* IrPt3Si2 (P-4m2): LDA (VWN) electronic DOS in a window of about ±0.2 eV centered on the Fermi energy 0.149 states/eV per atom
* Ga4InP4Sb (Cm): r2SCAN (remark: doubtful) reciprocal of the direction-averaged inverse hole effective mass 0.189 m_0
* Cu4LaSr (Pmmm): r2SCAN CIELAB lightness L* 77, a* value 9, b* (CIELAB color) 2, C* (CIELAB color) 10
* CuC5N2H5I (P-1): r2SCAN+rVV10 average net Bader charge per Cu atom 0.47 e, average net Bader charge per C atom 0.44 e, average net Bader charge per N atom -1.30 e, average net Bader charge per H atom 0.08 e, average net Bader charge per I atom -0.45 e
* PdNiCsF5 (Imma): r2SCAN+U closest Pd–F contact distance 1.97 Å, closest Ni–F contact distance 2.00 Å, closest Cs–F contact distance 2.94 Å
* monoclinic Ga2O3, complex of Ga-site Mg and Ga-site Be: HSE06 E(0/−1) - E_VBM 1.44 eV, E_CBM - E(0/−1) 2.75 eV, E(−1/−2) - E_VBM 1.62 eV, E_CBM - E(−1/−2) 2.57 eV
* Sn2BaSb2 (R-3m): r2SCAN+rVV10 imaginary part of the dielectric constant due to interband transitions at 3 eV 26, imaginary part of the dielectric constant due to interband transitions at 5 eV 2.7
* Sn4TeSe2S (P2/m): HSE06 + SOC Seebeck coefficient at zero doping and T = 300 K -44 uV/K, Seebeck coefficient at zero doping and T = 600 K -32 uV/K, Seebeck coefficient at zero doping and T = 900 K 0 uV/K
* ZnCr4C2P (P-6m2): r2SCAN logarithmic volume derivative of the magnetic moment 1.67, modulus of hydrostatic compression 125 GPa
* ZrMgN2 (R-3m): r2SCAN energy above the convex hull 11 meV atom⁻¹, atomization energy per atom 5.84 eV per atom, crystal density 5.20 g/cm³
* ordered Sn0.1Si0.3Ge0.6 (Cm), shear strain of +3.38% between the [010] and [100] directions: HSE06 frequency of the lowest Γ-point optical mode (negative values denote imaginary frequencies) 71.56 cm⁻¹
* Zn8Se7S (F-43m), neutral S vacancy, S-rich: r2SCAN ΔEf 4.15 eV
* AgCo2La2 (Cmmm): r2SCAN occupation n_5d per La atom 2.4, EF-referenced center of mass of the occupied La 5d partial DOS -1.88 eV, occupation n_4f per La atom 0.2, EF-referenced center of mass of the occupied La 4f partial DOS -1.46 eV, occupation n_3d per Co atom 7.8, EF-referenced center of mass of the occupied Co 3d partial DOS -2.04 eV
* BaCa2Ga2Al2 (R-3m): r2SCAN resistivity–mean free path product along the worst axis 39.7 ×10⁻¹⁶ Ω m²
* MgB2S4 (P2_1/c): r2SCAN average net Bader charge per Mg atom 1.70 e, average net Bader charge per B atom 1.65 e, average net Bader charge per S atom -1.25 e
* CrW2TeO12 (P1), neutral interstitial O, 32-atom host supercell: BEEF-vdW calculated highest occupied to lowest unoccupied eigenvalue gap 0.378 eV
* Sn in place of Si at the interface of Ti5Si3(10-11) on Si(001), 1.69×10¹⁴ per cm²: r2SCAN (remark: another sort of site lies lower; an idealized interface; this method failed its lab check) barrier height for electrons (ΦB,n) 0.10 eV, p-type Schottky barrier height 0.68 eV
* La3SiTe2 (Fddd): r2SCAN+rVV10 modulus of rigidity (G) 33 GPa, elastic modulus 84 GPa
* K2SO4 (Pnma), negative charge carriers (e⁻): HSE06 + SOC thermopower at 900 K for a doping level of 1e+18 cm⁻³ -550 uV/K, thermopower at 900 K for a doping level of 1e+19 cm⁻³ -354 uV/K, thermopower at 900 K for a doping level of 1e+20 cm⁻³ -169 uV/K
* TiIn2F6 (C2/m): r2SCAN+U+rVV10 shifted to the HSE06 gap refractive index n (λ → ∞) 1.99, high-frequency dielectric constant 3.97, refractive index n (λ = 589 nm) 2.19, long-wavelength Δn 0.248, birefringence (λ = 589 nm) 0.443, direct absorption onset at α = 1 μm⁻¹ 2.37 eV
* IrRuCa2Si2 (P-4m2): r2SCAN modulus of rigidity (G) 56.3 GPa, elastic modulus 137 GPa, Poisson's ratio ν 0.22, crystal density 6.00 g/cm³, modulus of hydrostatic compression 72.2 GPa, universal anisotropy index (5G_V/GR + KV/KR − 6) 1.3
* AlIr2RhMgGe (Pnma): r2SCAN modulus of rigidity (G) 86 GPa, elastic modulus 227 GPa
* BS2 (P2_1/c), B-site Al (site 1 of 2), 1 of 16 replaced: rVV10 (remark: doubtful: the cell isn't fully relaxed) calculated largest energy gap near the Fermi level 2.061 eV, calculated highest occupied to lowest unoccupied eigenvalue gap 2.061 eV
* CoMnB2 (Pmc2_1): r2SCAN imaginary part of the dielectric constant due to interband transitions at 0.5 eV 39, imaginary part of the dielectric constant due to interband transitions at 0.75 eV 36, imaginary part of the dielectric constant due to interband transitions at 1 eV 38, imaginary part of the dielectric constant due to interband transitions at 1.25 eV 37, imaginary part of the dielectric constant due to interband transitions at 1.5 eV 34, imaginary part of the dielectric constant due to interband transitions at 2 eV 25